PET-MAD-S 1.6+D3(BJ) (machine-learned potential) gives ordered In0.4Ga0.2Al0.4Sb (Imm2, #44) a unit-cell volume (20 atoms) of 619.0 Å³.
DFT-r2SCAN predicts that BaBiLi (P213, #198) has a unit-cell volume (12 atoms) of 439.0 Å³.
DFT-r2SCAN gives RbCu4P2 (R-3m) a unit-cell volume (hexagonal axes) of 361.8 Å³, a number of atoms in the cell of 21 and a volume per atom of 17.23 Å³.
DFT-PBEsol gives ordered Sr0.5Ca0.5MgCu2 (P4/mmm, #123) a unit-cell volume of 308.4 Å³ and a number of atoms in the cell of 16.
DFT-r2SCAN gives CuNa2S4Sb (Amm2, #38) a unit-cell volume (16 atoms) of 401.8 Å³.
HSE06+D3 predicts that S24Sb4Sc4Sn7 (C2/m, #12) has a unit-cell volume of 1914 Å³ and a number of atoms in the cell of 78.
DFT-r2SCAN gives AuCo2Zr3 (P4/mmm, #123) a unit-cell volume (6 atoms) of 105.9 Å³ and a volume per atom of 17.65 Å³.
DFT-PBEsol predicts that ordered Hf0.25Zr0.75N (Pm-3m, #221) has a unit-cell volume (8 atoms) of 93.47 Å³.
DFT-r2SCAN gives Fe9Ga7O24 (P1, #1) a unit-cell volume (40 atoms) of 416.8 Å³.
CHGNet 0.3.0 (machine-learned potential) gives ordered Ge0.25Si0.75 (P2/m, #10) a unit-cell volume of 170.1 Å³ and a number of atoms in the cell of 8.
DFT-r2SCAN predicts that B4ThV (Pbam, #55) has a unit-cell volume (24 atoms) of 264.7 Å³.
DFT-r2SCAN gives A15 AuZr3 (Pm-3n, #223) a unit-cell volume of 167.1 Å³ and a number of atoms in the cell of 8.
MACE-MPA-0 (machine-learned potential) predicts that Al2B2CaO7 (R32, #155) has a unit-cell volume (hexagonal axes, Z = 3) of 485.1 Å³.
DFT-r2SCAN gives Mn2GeSi (P21) a unit-cell volume (8 atoms) of 101.0 Å³.
DFT-r2SCAN predicts that AlGe3Ni2 (C2221, #20) has a unit-cell volume of 343.2 Å³ and a number of formula units Z of 4.
r²SCAN+rVV10 predicts that KHgPS4 (P21/m) has a unit-cell volume (Z = 2) of 343.1 Å³ and a volume per atom of 24.51 Å³.